trigonal Zr2CH2 in P-3m1, #164 / r2SCAN+rVV10 / unit-cell volume: 53.25 Å³ / number of formula units Z: 1
orthorhombic C2 Ti1 Zr1 in Pmmn, #59 / PET-OMAD-S (machine-learned potential) / volume of the conventional unit cell: 90.74 Å³ / number of atoms in the cell: 8
Pt4SiGe3 in Pm / PET-OMat-S (machine-learned potential) / unit-cell volume: 147.4 Å³ / number of atoms in the cell: 8 / volume per atom: 18.43 Å³
cubic Ca1 Cu1 La1 Zn1 in F-43m, #216 / r2SCAN / cell volume V: 387.7 Å³ / number of formula units Z: 4
tetragonal Fe1 Ir1 Pd6 in P4/mmm, #123 / r2SCAN (remark: doubtful) / unit cell volume (Z = 1): 116.8 Å³
rhombohedral Bi2 Fe1 O6 Ru1 in R3, #146 / PBEsol / unit-cell volume (hexagonal axes): 363.3 Å³ / number of formula units Z: 3 / volume per atom: 12.11 Å³
cubic TiS2 (titanium(IV) sulfide) in Fm-3m, #225 / PET-OMat-S (machine-learned potential) / cell volume: 212.5 Å³ / number of formula units Z: 4
K2ScBO4 in I-4 / optPBE-vdW / cell volume V: 230.1 Å³ / number of atoms in the cell: 16 / volume per atom: 14.38 Å³
AlSn2TaO6 in R3m / HSE06 / cell volume (hexagonal axes): 366.0 Å³ / number of formula units Z: 3 / volume per atom: 12.20 Å³
orthorhombic Pb1 Se4 Sr3 in Pmmm, #47 / HSE06 / cell volume V: 244.2 Å³ / number of atoms in the cell: 8 / volume per atom: 30.52 Å³
pyrite-type OsS2 in Pa-3 / BLYP / unit-cell volume: 193.0 Å³ / number of atoms in the cell: 12 / volume per atom: 16.08 Å³
cubic Al2 Co3 O12 Si3 in Ia-3d, #230 / r2SCAN+D3 (remark: D3 may have made this false) / cell volume: 1482 Å³ / number of formula units Z: 8 / volume per atom: 9.260 Å³
monoclinic Co1 Sb1 Zr2 in P21/m, #11 / r2SCAN / unit cell volume (8 atoms): 159.7 Å³ / volume per atom: 19.96 Å³
tetragonal Ga2 Pd1 Sr1 Zn1 in I-4m2, #119 / HSE06 / volume of the conventional unit cell (10 atoms): 206.6 Å³
tetragonal CsCuBr3 (cesium copper tribromide) in I4/mmm, #139 / r2SCAN / volume of the conventional unit cell (Z = 4): 618.1 Å³
tetragonal Ge3 V5 in I4/mcm, #140 / rVV10 / volume of the unit cell: 450.2 Å³ / number of formula units Z: 4 / volume per atom: 14.07 Å³